DFT results

formula & symmetry & case & functional & remark & result \\
\hline
Zr$_3$GeO$_8$ & I$\bar{4}$2m & Cl$_\text{O}$, site 8i at 0.21 0.21 0.41 & r²SCAN with HSE06 band edges & further charges may be stable & no. of unpaired electrons for defect charge +1 0.00; no. of unpaired electrons for defect charge 0 1 \\
UK$_3$Br$_6$ & P2$_1$/c & - & HSE06 hybrid DFT & - & calculated band-gap energy 3.10 eV \\
CoSc$_6$Sb$_2$ & P$\bar{6}$2m & - & r2SCAN meta-GGA & - & absorption cross section per unit volume of a small sphere in water from 400 to 700 nm 16 μm²/μm³; absorption cross section per unit volume of a small sphere in water from 700 to 1350 nm 6.0 μm²/μm³ \\
ScSbS$_3$ & P2$_1$/m & - & r²SCAN+rVV10 & - & vibrational free energy F$_{vib}$ at T = 50 K 36 meV atom⁻¹; vibrational free energy F$_{vib}$ at T = 100 K 33 meV atom⁻¹; vibrational free energy F$_{vib}$ at T = 200 K 17 meV atom⁻¹; vibrational free energy F$_{vib}$ at T = 298 K -10 meV atom⁻¹; vibrational free energy F$_{vib}$ at T = 600 K -133 meV atom⁻¹; vibrational free energy F$_{vib}$ at T = 1000 K -355 meV atom⁻¹ \\